Simulation summary

Q: What does HSE06+BSE give for C10H6Al2F4N4 (space group C2/m)?
A: The binding energy of the lowest zero-momentum exciton is 1.595 eV, the E_X (lowest bright state) is 3.441 eV and the index of refraction at 589 nm (excitons included) is 1.733.

Q: What does r2SCAN give for YPt3P (space group I4mm, no. 107)?
A: The Y 4d partial density of states at the Fermi level per eV per Y atom is 0.31, the Pt 5d partial density of states at the Fermi level per eV per Pt atom is 0.28 and the P 3p partial density of states at the Fermi level per eV per P atom is 0.31.

Q: What does HSE06 give for AgCd2AlTe4 (space group I-42m, no. 121) (biaxially strained by +1.5% in the (001) plane)?
A: The length of lattice vector a is 6.574 angstrom, the unit-cell parameter c is 12.36 angstrom, the calculated density is 5.411 g cm⁻³, the nearest-neighbor distance averaged over all atoms is 2.715 angstrom, the minimum distance from Cd to its nearest neighbors is 2.845 angstrom and the maximum distance from Cd to its first-shell neighbors is 2.845 angstrom.

Q: What does r2SCAN+U give for Ag5Fe2F12 (space group C2/m)?
A: The m_e* is 7.30 m_0.

Q: What does r2SCANh give for S substituting for Se in La2OSe2 (space group Ibam) (1 in 12)?
A: The calculated max. energy gap near E_F is 1.589 eV and the calculated E_LUMO − E_HOMO is 1.589 eV.

Q: What does HSE06+D3(BJ) give for a free-standing 2D crystal of ScIBr (space group P21/m, no. 11) (1L)?
A: The calculated bandgap is 0.00 eV.

Task: estimate the r2SCAN result for BaCa3Au (space group Pm-3m, no. 221).
Answer: nearest-neighbour bond length d(Ca–Au) 2.95 angstrom and nearest-neighbour bond length d(Ba–Ca) 4.17 angstrom

Task: estimate the r2SCAN+rVV10 with HSE06 band edges result for zircon GdVO4(110) on a cubic PbSe(100) substrate (remark: 4f levels left out).
Answer: valence band offset (GdVO4 relative to PbSe) -4.08 eV

Task: estimate the r2SCAN result for AgInO(SO4) (space group C2/c).
Answer: hole effective mass along b 4.2 m_0, hole effective mass at 7° from [10−1] 6.4 m_0 and hole effective mass at 7° from [101] 12 m_0

Q: What does PBEsol give for the (10-10) PtAgBi2 surface (space group P-3m1, no. 164) (3.8 Å thick film) (remark: doubtful)?
A: The electron work function is 4.34 eV.

Task: estimate the r2SCAN result for PaCu5 (space group F-43m, no. 216).
Answer: m_e* 2.20 m_0

Q: What does r2SCAN+rVV10 give for Rb3AuBi2 (space group C2/c, no. 15)?
A: The average Bader charge of Rb is 0.73 e, the average Bader charge of Au is -0.77 e and the average Bader charge of Bi is -0.71 e.

Q: What does r2SCAN+U give for Tl3UF7 (space group Cm, no. 8)?
A: The energy above the ground-state hull is 20 meV atom⁻¹ and the calculated density is 7.27 g cm⁻³.

Q: What does r2SCAN give for TaVRhPt (space group Pmmm, no. 47)?
A: The bulk resistivity times mean free path along the axis where the product is largest is 16.6 ×10⁻¹⁶ Ω m².

Q: What does r2SCAN+rVV10 give for C12H10N4 (space group P21/c, no. 14)?
A: The linear pressure coefficient of E_g is -56.2 meV/GPa, the calculated volume deformation potential of the band gap a_V is 0.67 eV, the calculated a_V (lowest direct gap) is 0.67 eV and the bulk modulus is 11.9 GPa.

Q: What does r2SCAN give for La2Pd3ZnGa4 (space group P-4m2, no. 115)?
A: The optical dielectric constant (real part, 633 nm) is -9.4 and the imaginary part of the dielectric function at 633 nm is 16.

Task: estimate the r2SCAN with HSE06 band edges result for antisite Cu on the Ge sublattice in wurtzite-stannite Cu2HgGeS4 (under the most favorable growth conditions for the defect).
Answer: E_form at the VBM (q = -3) 4.84 eV

Q: What does r2SCAN with HSE06 band edges give for a Si-for-As substitution in Zn2As2O7 (space group C2/c, no. 15) (Wyckoff position 8f (0.24, 0.02, 0.54), at the chemical potential limit most favorable to the defect) (remark: further charges may be stable)?
A: The E_form at the VBM (q = +1) is 2.60 eV, the E_form at the VBM (q = 0) is 1.92 eV and the E_form at the VBM (q = -1) is 3.28 eV.

Task: estimate the r2SCAN+U result for the (10-10) surface of BaSrFe4O8 (space group P-31m) (ending in Fe2O3 over Fe2O3 and, on the other side, ending in BaSrO2 over Fe2O3).
Answer: surface energy γ̄ (mean of top and bottom surfaces) 1.19 J/m², filled surface-state position with respect to the VB maximum 0.81 eV, depth of empty surface states below the conduction band minimum 0.62 eV and mean tensile surface stress τ (in-plane average) 0.6 N/m

Task: estimate the r2SCAN result for La3FeAlS7 (space group P63).
Answer: largest spin magnetic moment in an atom-centered sphere 3.36 μB, average spin splitting within 1 eV below the valence band maximum 0.012 eV, average spin splitting in the lowest 1 eV of unoccupied states 0.006 eV and energy difference E_non-AM − E_AM between the most stable non-altermagnetic and altermagnetic orders 0.1 meV per magnetic atom

Task: estimate the r2SCAN result for zinc-blende BeSe (space group F-43m).
Answer: r2SCAN full-QHA average linear CTE at 300 K 7.9 ppm/°C and percentage of the positive CTE contribution offset by negative-Grüneisen modes at 300 K (r2SCAN) 0.00 %

Q: What does PET-MAD-S 1.6 (machine-learned potential) give for Ga3Al3B2As8 (space group R3m, no. 160)?
A: The lowest zone-centre optic mode frequency (negative when imaginary) is 36.18 cm-1, the isotropic average of the lattice thermal conductivity tensor at 300 K is 23.59 W m⁻¹ K⁻¹, the 300 K lattice thermal conductivity (LTC) transverse to the c axis is 27.89 W m⁻¹ K⁻¹, the c-axis lattice thermal conductivity at 300 K is 14.99 W m⁻¹ K⁻¹ and the directionally averaged lattice thermal conductivity at 300 K without isotope scattering is 23.89 W m⁻¹ K⁻¹.

Task: estimate the r2SCAN+rVV10 result for GeH4 (space group C2/c, no. 15) (remark: doubtful: two programs disagree under rev-vdW-DF2).
Answer: length of lattice vector a 6.573 angstrom and unit-cell edge length b 7.831 angstrom

Q: What does r2SCAN give for a dilute Hf-for-Nb substitution in Nb3B2 (space group P4/mbm, no. 127) (remark: with a chemical potential of -0.16 eV for the replaced atom)?
A: The enthalpy of solution from the pure element is 0.15 eV.

Q: What does r2SCAN+rVV10 give for NaGa2I3 (space group I4/mmm, no. 139)?
A: The hole effective mass m_h* in the (001) plane is 0.25 m_0 and the effective hole mass along the crystallographic c axis is 2.7 m_0.

Q: What does r2SCAN give for Zr3N (space group P6322, no. 182) (spin-orbit: if heavy)?
A: The ρ(300 K) for 8 nm × 8 nm wire (r2SCAN, SOC-corrected where applicable) is 69.7 μΩ cm.

Task: estimate the r2SCAN0 result for Rb3K3Te2F2 (space group Fmmm).
Answer: calculated bandgap 4.05 eV

Task: estimate the r2SCAN+U shifted to the HSE06 gap result for Co3U2O8 (space group Pnnm, no. 58).
Answer: static index of refraction (electronic only) 2.14, optical permittivity ε_opt 4.58, index of refraction n for 589 nm light 2.20, static electronic birefringence 0.108, refractive-index anisotropy at 589 nm 0.116 and Abbe value 25

Q: What does r2SCAN+rVV10 give for the cubic La(111)/monoclinic Sc2Si2O7(110) interface (remark: this method failed a lab check: work of separation)?
A: The work per unit area to separate the interface into two free surfaces is 1.33 J/m².

Task: estimate the r2SCAN result for the (100) U2Ir2Sn surface (space group P4/mbm, no. 127) (top layer a half layer of Sn, then Ir).
Answer: electron work function 4.08 eV

Q: What does HSE06 give for a Co-for-In substitution in InSiTe3 (space group P-31m, no. 162) (1/6 substitution)?
A: The calculated max. energy gap near E_F is 0.996 eV and the calculated E_LUMO − E_HOMO is 0.996 eV.

Task: estimate the HSE06 result for Ir2BiSbP2 (space group P21, no. 4).
Answer: heat of formation -0.62 eV atom⁻¹